Simulation summary

When Y₆SiTe₃Se₂ [C2/m, No. 12] is calculated with PET-MAD-S 1.6 (machine-learned potential), the volume of the conventional unit cell (Z = 2) is 646.8 Å³. When chalcopyrite MgSnAs₂ [I-42d, No. 122] is calculated with r²SCAN, the volume of the conventional unit cell is 442.4 Å³ and the number of formula units Z is 4. When InB₇N₈ [P-6m2, No. 187] is calculated with r2SCAN+D3(BJ), the volume of the conventional unit cell is 170.8 Å³ and the number of atoms in the cell is 16. We ran PET-MAD (a learned potential that was trained on r2SCAN), at its own relaxed structure and not DFT's on tellurantimony (antimony telluride) and found that its volume of the conventional unit cell (hexagonal axes) is 511.1 Å³ and its number of atoms in the cell is 15. When Ag₂HgGeSe₃Te [Cm, No. 8] is calculated with r²SCAN, the volume of the conventional unit cell (16 atoms) is 445.6 Å³. When V2MoCr [Fm-3m] is calculated with r2SCAN-L, the volume of the conventional unit cell (Z = 4) is 213.6 Å³ and the volume per atom is 13.35 Å³. When TaTiVSi₆ [Fmm2, No. 42] is calculated with PET-OMAD-S (machine-learned potential), the volume of the conventional unit cell (Z = 4) is 491.9 Å³ and the volume per atom is 13.66 Å³. When ZrNiSb [Pnma, No. 62] is calculated with r²SCAN, the volume of the conventional unit cell is 213.6 Å³, the number of atoms in the cell is 12 and the volume per atom is 17.80 Å³. When Rh₃Zn₂Sb [P-3m1, No. 164] is calculated with r²SCAN, the volume of the conventional unit cell is 87.23 Å³ and the number of formula units Z is 1. When thallium fluoride [Pm-3m, No. 221] is calculated with DFT-LDA, the volume of the conventional unit cell (Z = 1) is 34.37 Å³. We ran r2SCAN+rVV10 on α-molybdenum trichloride [C2/m, No. 12] and found that its volume of the conventional unit cell (Z = 4) is 363.5 Å³. When Ta₄Cr₃Fe [Pmmm, No. 47] is calculated with r²SCAN, the volume of the conventional unit cell is 116.7 Å³ and the number of formula units Z is 1. When V₄C₂SbAs [P-6m2, No. 187] is calculated with r²SCAN, the volume of the conventional unit cell (Z = 1) is 101.4 Å³ and the volume per atom is 12.68 Å³. When In₂BiS [P4/mmm, No. 123] is calculated with PET-OMat-S (machine-learned potential), the volume of the conventional unit cell (4 atoms) is 110.8 Å³. When In₄Al₂N₃Sb₃ [P3m1, No. 156] is calculated with MACE-MPA-0 (machine-learned potential), the volume of the conventional unit cell is 274.8 Å³, the number of atoms in the cell is 12 and the volume per atom is 22.90 Å³. When CoNi₅Te₈ [F-43m, No. 216] is calculated with SevenNet-l3i5 (machine-learned potential), the volume of the conventional unit cell (Z = 4) is 1224 Å³. We ran optB86b-vdW on C54 titanium digermanide and found that its volume of the conventional unit cell (24 atoms) is 386.8 Å³ and its volume per atom is 16.12 Å³. When Sr₄Cr₃O₉ [C2, No. 5] is calculated with r2SCAN+U, the volume of the conventional unit cell (96 atoms) is 1256 Å³. We ran r2SCAN+rVV10 on In2Ge2S3 [R-3m] and found that its volume of the conventional unit cell (hexagonal axes) is 2006 Å³ and its number of formula units Z is 12. When iron antimonate [Cmmm, No. 65] is calculated with HSE, the volume of the conventional unit cell (12 atoms) is 132.7 Å³ and the volume per atom is 11.06 Å³. We ran HISS on ordered CeMnSi₀.₂₅Ge₀.₇₅ [I4mm, No. 107] and found that its volume of the conventional unit cell is 452.8 Å³ and its number of atoms in the cell is 24. When TiCoSi [Pnma, No. 62] is calculated with SevenNet-l3i5 (machine-learned potential), the volume of the conventional unit cell is 155.4 Å³, the number of atoms in the cell is 12 and the volume per atom is 12.95 Å³. When Zn6Se5O [P31m] is calculated with GGA-PBEsol, the volume of the conventional unit cell is 242.0 Å³ and the number of atoms in the cell is 12. We ran vdW-DF-C09 on Sc₄PdNi₂Cu [R-3m, No. 166] and found that its volume of the conventional unit cell (hexagonal axes, Z = 3) is 383.7 Å³.